ordered PtS<sub>0.5</sub>Se<sub>1.5</sub>, nanosheet / DFT-HSE06 / calculated widest gap near the Fermi level: 2.024 eV / calculated gap between filled and empty levels: 2.024 eV
BiMgO(AsO4) (space group P-1), at 600 K / DFT-r2SCAN / frequency below which heat is carried in 100 nm grains (50%): 50 cm-1 / frequency below which heat is carried in 100 nm grains (90%): 290 cm-1
half-Heusler PdZrGe / DFT-PBEsol / lowest optical phonon at the zone centre (negative if imaginary): 188.1 cm⁻¹ / birefringence (extraordinary less ordinary index): 0.000
Al<sub>2</sub>Pt<sub>8</sub>Fe (space group C2/m) / DFT-r2SCAN / nearest neighbours (Pt–Al): 2.54 Å / nearest neighbours (Fe–Pt): 2.60 Å